Simulation summary

With rev-vdW-DF2, we obtain for trigonal NbReS<sub>2</sub>Se<sub>2</sub> (space group P3m1, trigonal) a cell volume V of 235.8 Å³ and a number of atoms in the cell of 12.

With DFT (LDA), we obtain for monoclinic ZrS<sub>3</sub> (space group P2<sub>1</sub>/m, monoclinic) a cell volume V (8 atoms) of 156.2 Å³.

With DFT-HSE06, we obtain for AgCuLi₂H₄ (space group I4̄2m, tetragonal) a cell volume V (16 atoms) of 152.0 Å³.

Calculations on body-centered tetragonal Sn (space group I4/mmm, tetragonal) with PBE+D3(BJ) yield a cell volume V (2 atoms) of 54.62 Å³ and a volume per atom of 27.31 Å³.

Calculations on trigonal TiO<sub>2</sub> (space group P3<sub>2</sub>21, trigonal) with DFT-PBE yield a cell volume V (Z = 3) of 181.5 Å³ and a volume per atom of 20.17 Å³.

Calculations on cubic Mg<sub>3</sub>HgTe<sub>4</sub> (space group P-43m, cubic) with DFT-r2SCAN yield a cell volume V of 273.2 Å³ and a number of formula units Z of 1.

Calculations on hexagonal Al<sub>3</sub>B<sub>5</sub>N<sub>8</sub> (space group P-6m2, hexagonal) with rev-vdW-DF2 yield a cell volume V of 181.0 Å³ and a number of formula units Z of 1.

Calculations on tetragonal Ge (space group I-42d, tetragonal) with DFT-r2SCAN yield a cell volume V of 233.5 Å³, a number of atoms in the cell of 12 and a volume per atom of 19.46 Å³.

With DFT-PBEsol, we obtain for rhombohedral NiCr<sub>2</sub>TiO<sub>6</sub> (space group R3, rhombohedral) a cell volume V (hexagonal axes) of 287.4 Å³, a number of atoms in the cell of 30 and a volume per atom of 9.579 Å³.

With MACE-MPA-0 (machine-learned potential), we obtain for tetragonal LiReSbBi (space group I4/mmm, tetragonal) a cell volume V of 356.1 Å³ and a number of formula units Z of 4.

Calculations on cubic MgTiCu<sub>2</sub> (space group Fm-3m, cubic) with DFT-HSE06 yield a cell volume V (16 atoms) of 233.8 Å³.

With SevenNet-0 (machine-learned potential), we obtain for rhombohedral Rb<sub>4</sub>CsH<sub>5</sub> (space group R-3m, rhombohedral) a cell volume V (hexagonal axes) of 872.1 Å³ and a number of formula units Z of 3.